## CuSn<sub>2</sub> (Pnnm, #58)
DFT-PBEsol results
cell volume V (6 atoms): 130.4 Å³

## RuNiCuAl3 (P4mm)
PET-OMat-S (machine-learned potential) results
volume of the unit cell: 77.94 Å³
number of atoms in the cell: 6

## Hf<sub>4</sub>MnCo<sub>3</sub> (Pmmm, #47)
DFT (r2SCAN) results
unit cell volume: 125.9 Å³
number of formula units Z: 1

## Ba<sub>3</sub>SrPd<sub>2</sub>O<sub>6</sub> (C2, #5)
DFT-PBEsol results
cell volume V: 395.0 Å³
number of formula units Z: 2

## Ga<sub>3</sub>AlN<sub>2</sub>P<sub>2</sub> (Cm, #8)
DFT-PBEsol results
unit cell volume: 242.5 Å³
number of formula units Z: 2

## CuGaAsBr (I212121)
PET-OMAD-S+D3(BJ) (machine-learned potential) results
unit cell volume (16 atoms): 355.1 Å³

## CuGeTe<sub>2</sub> (I-42d, #122)
DFT (r2SCAN) results
cell volume (Z = 4): 468.3 Å³

## ReB2-type ruthenium diboride
DFT-PBEsol results
volume of the unit cell: 52.53 Å³
number of formula units Z: 2
volume per atom: 8.756 Å³

## Pd<sub>5</sub>PtGe<sub>3</sub> (Amm2, #38)
DFT (LDA) results
unit cell volume: 260.6 Å³
number of atoms in the cell: 18
volume per atom: 14.48 Å³

## InGaTe<sub>3</sub> (Cmc2<sub>1</sub>, #36)
rVV10 results
volume of the conventional unit cell: 669.5 Å³
number of formula units Z: 4
volume per atom: 33.48 Å³

## LaAc<sub>3</sub>Ni<sub>2</sub>Pd<sub>2</sub> (Pmm2, #25)
DFT-PBEsol results
unit cell volume (Z = 1): 200.3 Å³

## ScIn<sub>2</sub>S<sub>4</sub>Br (C2/m, #12)
hybrid DFT (HSE06) results
unit cell volume: 369.1 Å³
number of atoms in the cell: 16
volume per atom: 23.07 Å³